First-principles data

Calculations on GeS2Sn [Pmm2] with r²SCAN yield a calculated E_g^SOC of 0.00 eV.
With r²SCAN, we obtain for Mg8AuGa2 [Immm] a calculated E_g^SOC of 0.00 eV.